Computed values

Task: estimate the DFT (r2SCAN) result for trigonal AsGd3S2 (space group P-3m1, #164).
Answer: ΔE_hull 6 meV/atom, atomization energy per atom 5.58 eV/atom, DOS at the Fermi level 0.38 per eV per atom, unenhanced Sommerfeld coefficient γ 5.40 mJ/(mol K²) and crystallographic density D_x 7.33 g cm⁻³

Q: What does DFT (r2SCAN) give for AmS2 (space group P21/c)?
A: The ΔE_hull is 2 meV/atom, the atomization energy per atom is 4.41 eV/atom, the DOS at the Fermi level is 0.89 per eV per atom, the unenhanced Sommerfeld coefficient γ is 6.27 mJ/(mol K²), the crystallographic density D_x is 7.98 g cm⁻³ and the formation energy with SOC is -1.720 eV/atom.